Computed values

formula, symmetry, case, theory, remark, result, observed
InSb (indium antimonide), No. 63, biaxially strained by +2.4% in the (010) plane, HSE06, -, N(E) within ~0.4 eV of EF 0.336 states/eV per atom; E(ε) − E(0) 5.772 meV per atom; average in-plane stress (tensile positive) 1.385 GPa, -
ω-tungsten diboride, -, "Li-for-W substitution (Li_W), substitution level 1/16", r²SCAN, -, N(E) within ~0.4 eV of EF 0.249 states/eV per atom, -
BaAlP2O8, P-3m1, -, HSE06, -, N(E) within ~0.4 eV of EF 0.433 states/eV per atom, -
Mg3InGe8, R-3m, -, HSE06, -, N(E) within ~0.4 eV of EF 0.213 states/eV per atom, -
CoNiZn2, I4/mmm, -, optB88-vdW, -, N(E) within ~0.4 eV of EF 0.829 states/eV per atom, -
NpH3, P-3m1, +3.6% biaxial strain in the (0001) plane, r²SCAN, -, N(E) within ~0.4 eV of EF 0.545 states/eV per atom; E(ε) − E(0) 17.13 meV per atom; average in-plane stress (tensile positive) 6.588 GPa, -
θ-MnN, I4/mmm, -1.5% uniaxial strain along [110], EV93, -, N(E) within ~0.4 eV of EF 0.361 states/eV per atom; maximum local spin moment 3.355 Bohr magnetons, "unstrained MnN (θ, tetragonally distorted rocksalt, I4/mmm): ordered moment 3.3 μB (for Mn, 298 K, neutron powder diffraction)"
GaCr6Ge, No. 200, -, r2SCAN+SOC, -, N(E) within ~0.4 eV of EF 0.693 states/eV per atom, -
Zn4Pt3La2Mg, No. 21, -, HSE03, -, N(E) within ~0.4 eV of EF 0.456 states/eV per atom, -
Mn2IrCo2PtGa2, P-4m2, "neutral Ir-on-Co antisite (site 2 of 2), 32-atom cell", BEEF-vdW, -, N(E) within ~0.4 eV of EF 0.394 states/eV per atom; spin polarisation of the electronic states near the Fermi level 61.79 %; total magnetic moment per cell 36.39 Bohr magnetons; maximum local spin moment 3.304 Bohr magnetons, -
CuTlSeS, P-4, -, r²SCAN, -, N(E) within ~0.4 eV of EF 0.162 states/eV per atom, -
Zr3CP, No. 63, -, r2SCAN-L, -, N(E) within ~0.4 eV of EF 0.449 states/eV per atom, -
Au4Nb, No. 87, -, HSE06, -, N(E) within ~0.4 eV of EF 0.564 states/eV per atom, -
TaTi4Ge3, No. 140, -, r²SCAN, -, N(E) within ~0.4 eV of EF 0.748 states/eV per atom, -
SnMnFe2N, No. 123, "Co-for-Fe substitution (Co_Fe), substitution level 1/12", HISS, doubtful: the cell isn't fully relaxed, N(E) within ~0.4 eV of EF 0.226 states/eV per atom; spin polarisation of the electronic states near the Fermi level 54.90 %; total magnetic moment per cell 59 Bohr magnetons; maximum local spin moment 3.893 Bohr magnetons, -
InY2P, No. 12, -, LDA, -, N(E) within ~0.4 eV of EF 0.523 states/eV per atom, -
Sc5RuAu4, P4/mmm, -, PBEsol, -, N(E) within ~0.4 eV of EF 0.720 states/eV per atom; modulus of rigidity (Hill average) 40.69 GPa; Young's modulus (Voigt–Reuss–Hill average) 110.0 GPa; c11 170.3 GPa; c12 95.27 GPa; c13 107.8 GPa, -
AlNi5, No. 65, "Cu-for-Ni substitution (Cu_Ni) (site 2 of 3), substitution level 1/30", r²SCAN, -, N(E) within ~0.4 eV of EF 0.831 states/eV per atom; spin polarisation of the electronic states near the Fermi level -52.27 %; total magnetic moment per cell 12.47 Bohr magnetons; maximum local spin moment 0.546 Bohr magnetons, -
Lu2SbTe, Fd-3m, -, r²SCAN, -, N(E) within ~0.4 eV of EF 0.347 states/eV per atom, -
Nb3Ru5B2, P4/mbm, -, OFR2, -, N(E) within ~0.4 eV of EF 0.300 states/eV per atom, -
Ni3C (nickel carbide), No. 167, "Cl-for-C substitution (Cl_C), substitution level 1/8", HSE06, "doubtful: the average over energy may be far from the value at the Fermi level itself, and can even change the other way", N(E) within ~0.4 eV of EF 0.342 states/eV per atom, -
MnB2, C2/m, -, r2SCAN-L, -, N(E) within ~0.4 eV of EF 0.609 states/eV per atom, -
In6CdZn2Y3, No. 12, [010] axis strained uniaxially by +2%, r2SCAN+D3(BJ)-ATM, -, N(E) within ~0.4 eV of EF 0.334 states/eV per atom; E(ε) − E(0) 2.952 meV per atom; σ_uniaxial (tensile > 0) 2.084 GPa, -
Y3MgO, No. 12, "B-for-O substitution (B_O), substitution level 1/7", HSE06, -, N(E) within ~0.4 eV of EF 0.492 states/eV per atom, -